[r2SCAN+U] FeVO4·H2O in No. 2: mean Bader atomic volume of iron = 7.6 Å³, mean Bader atomic volume of vanadium = 7.5 Å³, mean Bader atomic volume of oxygen = 15.4 Å³, mean Bader atomic volume of hydrogen = 1.7 Å³
[DFT-r2SCAN] NiIr in R-3m: real permittivity ε′ at 633 nm = -16, optical dielectric constant (imaginary part, 633 nm) = 28